Compound	Symmetry	Theory	Remark	Result
Mg4CdS5	R-3m	HSEsol	-	cell volume (hexagonal axes) 532.5 Å³; number of atoms in the cell 30
HgMnTe₂	P-4m2, no. 115	PBEsol	not the ground state	cell volume (Z = 1) 129.1 Å³
YLa₃Cs₄Se₈	R-3m, no. 166	r2SCAN	-	cell volume (hexagonal axes, 48 atoms) 1704 Å³
In2O2Te	I4/mmm	PBEsol	-	cell volume (Z = 2) 173.3 Å³